First-principles data

SevenNet-l3i5 (machine-learned potential) predicts that tetragonal Sr-Ag-Au-Bi compound Sr2AgAuBi2 (P-4m2) has a volume of the unit cell of 186.2 Å³ and a number of atoms in the cell of 6.
PET-OMAD-S (machine-learned potential) predicts that hexagonal Ta-Sn compound TaSn (P6_3/mmc) has a unit cell volume (Z = 4) of 207.8 Å³ and a volume per atom of 25.97 Å³.
vdW-DF3-opt2 predicts that Ta4CoSi (I422) has a volume of the unit cell of 187.5 Å³ and a number of formula units Z of 2.
r2SCAN gives tetragonal potassium barium americium oxide K2BaAm2O7 (I4/mmm) a unit cell volume (Z = 2) of 406.8 Å³.
PBE predicts that RuCoNi3Al5 (Amm2) has a unit cell volume of 247.0 Å³ and a number of atoms in the cell of 20.
PBE predicts that FeCo4Ni3 (P-4m2) has a conventional cell volume of 87.83 Å³, a number of atoms in the cell of 8 and a volume per atom of 10.98 Å³.
LDA predicts that FeSi-type PtAl has a unit-cell volume of 113.1 Å³ and a number of atoms in the cell of 8.
PET-OMAD-S (machine-learned potential) gives trigonal KNaTeCl6 (P312) a unit cell volume of 279.6 Å³, a number of atoms in the cell of 9 and a volume per atom of 31.07 Å³.
rev-vdW-DF2 predicts that AgAuCl4 (C2/m) has a volume of the conventional unit cell (12 atoms) of 314.0 Å³.
PBEsol predicts that rhombohedral Mn6Si3Ge (R3m) has a cell volume V (hexagonal axes) of 373.6 Å³ and a number of formula units Z of 3.
r²SCAN+rVV10 gives rhombohedral zinc gallium sulfide ZnGa2S4 (R-3m) a unit cell volume (hexagonal axes, 21 atoms) of 422.9 Å³ and a volume per atom of 20.14 Å³.
MACE-MPA-0 (machine-learned potential) gives tetragonal Sn2Cd2S3Te (P4mm) a cell volume of 207.2 Å³, a number of formula units Z of 1 and a volume per atom of 25.90 Å³.
r²SCAN+U gives KTP-type NaV(PO4)F a volume of the conventional unit cell (64 atoms) of 832.0 Å³.
r²SCAN+rVV10 predicts that cubic francium niobium chloride Fr2NbCl6 (Fm-3m) has a conventional cell volume (Z = 4) of 1117 Å³ and a volume per atom of 31.03 Å³.
PBE gives cubic Pd-Ag-Ru compound Pd2AgRu (Fm-3m) a volume of the unit cell of 255.2 Å³, a number of atoms in the cell of 16 and a volume per atom of 15.95 Å³.
PBEsol predicts that rhombohedral magnesium cadmium sulfide MgCd6S7 (R3m) has a cell volume (hexagonal axes) of 1028 Å³, a number of formula units Z of 3 and a volume per atom of 24.48 Å³.
MACE-MPA-0 (machine-learned potential) predicts that orthorhombic Fe-Al compound FeAl5 (Pmma) has a conventional cell volume (Z = 2) of 180.8 Å³.
r²SCAN+U predicts that ludlamite Fe3(PO4)2·4H2O has a unit cell volume of 449.5 Å³ and a number of formula units Z of 2.
r²SCAN+D4 gives cubic cadmium carbide Cd2C (Fm-3m) a unit-cell volume of 195.6 Å³, a number of formula units Z of 4 and a volume per atom of 16.30 Å³.
PBEsol predicts that monoclinic cobalt niobium oxide CoNb2O6 (C2/m) has a conventional cell volume (18 atoms) of 215.3 Å³.
r²SCAN+U predicts that monoclinic manganese aluminum zirconium oxide MnAlZrO5 (P2_1/c) has a unit cell volume (64 atoms) of 646.4 Å³.
PBEsol gives trigonal ordered Sc0.5Al0.5N (P3m1) a unit-cell volume of 147.2 Å³ and a number of atoms in the cell of 12.
r²SCANh gives rhombohedral calcium lanthanum oxide CaLaO2 (R-3m) a cell volume (hexagonal axes, 12 atoms) of 184.2 Å³.
PBE+D3(BJ) gives pyrite-type ZnSe2 a unit-cell volume of 244.7 Å³, a number of atoms in the cell of 12 and a volume per atom of 20.39 Å³.
LDA gives VCuBr2F (P2/m) a cell volume (5 atoms) of 93.94 Å³.
r2SCAN gives orthorhombic Al6P3As2Sb (Pmm2) a cell volume V of 271.7 Å³, a number of atoms in the cell of 12 and a volume per atom of 22.64 Å³.
r2SCAN gives rhombohedral InAlPAs (R3m) a unit cell volume (hexagonal axes) of 290.8 Å³, a number of formula units Z of 3 and a volume per atom of 24.23 Å³.
r²SCAN+rVV10 predicts that CaMoO3 (P21/m) has a cell volume of 223.4 Å³ and a number of atoms in the cell of 20.
PET-OMat-S (machine-learned potential) gives orthorhombic CuGe2As3 (Imm2) a unit cell volume of 275.2 Å³ and a number of atoms in the cell of 12.
PBEsol gives hexagonal Y-Ga compound YGa2 (P6/mmm) a volume of the unit cell of 60.62 Å³ and a number of formula units Z of 1.
r2SCAN predicts that monoclinic gadolinium magnesium iridium boride GdMg3Ir5B (P2/m) has a unit cell volume (Z = 2) of 304.0 Å³.
PET-MAD-S 1.6 (machine-learned potential) predicts that orthorhombic cesium platinum sulfide Cs2Pt3S4 (Fmmm) has a cell volume V (Z = 4) of 992.2 Å³.